{"compound": "Rb2CaBiI", "space_group": "P4/nmm", "system": "temperature: 300, bands: hse06, carriers: electrons, doping: 19", "method": "AMSET (r2SCAN's bands fitted to HSE06's, with spin-orbit coupling)", "S (AMSET, ne = 10¹⁹ cm⁻³, T = 300 K) [μV K⁻¹]": -139}